Calculated properties

* Bi2O2Se (I4/mmm): vdW-DF-cx unit-cell volume (Z = 2) 183.7 Å³
* CdGaSbS (Pca2_1): r2SCAN+rVV10 unit-cell volume 424.8 Å³, number of atoms in the cell 16
* CaNi4Ga6 (P-6m2): HSE06 hybrid DFT unit-cell volume (11 atoms) 162.6 Å³
* ZrNi9In2 (R-3m): r2SCAN meta-GGA unit-cell volume (hexagonal axes, 36 atoms) 466.2 Å³
* ordered MgGe0.5Si0.5O3 (R3): MACE-MPA-0 (machine-learned potential) unit-cell volume (hexagonal axes) 286.5 Å³, number of atoms in the cell 30
* ordered ZnS0.8Se0.2 (R3m): PET-MAD-S 1.6 (machine-learned potential) unit-cell volume (hexagonal axes) 606.3 Å³, number of atoms in the cell 30
* AgZnCdGaTe4 (Pm): LDA+U unit-cell volume 236.3 Å³, number of formula units Z 1
* Si-III: GFN1-xTB (tight binding) unit-cell volume 322.8 Å³, number of atoms in the cell 16
* Mg3ZnS4 (I-42m): r2SCAN meta-GGA unit-cell volume 350.1 Å³, number of formula units Z 2
* ordered Pb2Hf0.5Zr0.5SnO6 (Amm2): DFT (PBE) unit-cell volume 580.0 Å³, number of atoms in the cell 40
* Ga4AlAs5 (Imm2): optB88-vdW unit-cell volume 479.4 Å³, number of formula units Z 2
* NbP2 (P-1): DFT (PBEsol) unit-cell volume (6 atoms) 93.59 Å³